Calculated properties

We ran DFT (r2SCAN) on a zirconium–zirconium defect pair (Zr(Al)–Zr(Al)) in sapphire (Al2O3) and found that its lowest energy found relative to the nearest pair (charge +2, 3.85 Å apart) is 0.24 eV.